Calculated properties

Calculations on Cr4FeCuSe8 (F-43m) with r2SCAN yield a TC of 288 K, a TMF of 424 K, a bandwidth of spin-wave excitations of 109 meV, a spin wave stiffness parameter Dsw of 275 meV Å² and an Aex of 2.7 pJ/m. Calculations on CaSrF5 (P4/mmm) with r2SCAN yield a TC of 64 K, a TMF of 87 K, a paramagnetic Curie–Weiss temperature of 87 K and a bandwidth of spin-wave excitations of 80 meV. With r2SCAN, we obtain for InCo6Y12 (Im-3) a TC of 235 K, a TMF of 409 K and a paramagnetic Curie–Weiss temperature of 409 K. Calculations on TcNaF6 (R-3) with r2SCAN yield a TC of 5.6 K, a TMF of 7.4 K, a paramagnetic Curie–Weiss temperature of 7.4 K, a bandwidth of spin-wave excitations of 3.2 meV, a spin wave stiffness parameter Dsw of 8.8 meV Å² and an Aex of 0.06 pJ/m. Calculations on MgCr3S6O24 (R3) with r2SCAN+U yield a TC of 43 K, a TMF of 92 K, a paramagnetic Curie–Weiss temperature of 74 K, a bandwidth of spin-wave excitations of 43 meV, a spin wave stiffness parameter Dsw of 45 meV Å² and an Aex of 0.34 pJ/m. With r2SCAN, we obtain for HfRh2Ba3O9 (P-3m1) a TC of 258 K, a TMF of 431 K, a paramagnetic Curie–Weiss temperature of 431 K and a bandwidth of spin-wave excitations of 522 meV. Calculations on Cs2ScV3F12 (R-3m) with r2SCAN yield a TC of 79 K, a TMF of 208 K, a paramagnetic Curie–Weiss temperature of 208 K, a bandwidth of spin-wave excitations of 61 meV and an Aex of 0.23 pJ/m. With r2SCAN+rVV10, we obtain for C8H20Br2CoO6 (P-1) a TC of 0.25 K, a TMF of 0.71 K, a paramagnetic Curie–Weiss temperature of 0.71 K and a bandwidth of spin-wave excitations of 0.30 meV. With r2SCAN, we obtain for IrPtMnO6 (P-31c) a TC of 562 K, a TMF of 661 K, a paramagnetic Curie–Weiss temperature of 661 K and a bandwidth of spin-wave excitations of 133 meV. Calculations on MoSn2NaF8 (P-1) with r2SCAN+U yield a TC of 0.68 K, a TMF of 1.0 K, a paramagnetic Curie–Weiss temperature of 1.0 K, a bandwidth of spin-wave excitations of 0.38 meV, a spin wave stiffness parameter Dsw of 0.83 meV Å² and an Aex of 0.01 pJ/m. Calculations on Cr3Al (Fm-3m) with r2SCAN (remark: may be wrong, to judge by measurements) yield a TC of 2880 K, a TMF of 4120 K, a paramagnetic Curie–Weiss temperature of -3490 K, a bandwidth of spin-wave excitations of 1030 meV, a spin wave stiffness parameter Dsw of 2400 meV Å² and an Aex of 53 pJ/m. Calculations on CsTiVF6 (Imma) with r2SCAN+U yield a TC of 38 K, a TMF of 58 K, a paramagnetic Curie–Weiss temperature of 39 K, a bandwidth of spin-wave excitations of 33 meV, a spin wave stiffness parameter Dsw of 35 meV Å² and an Aex of 0.38 pJ/m.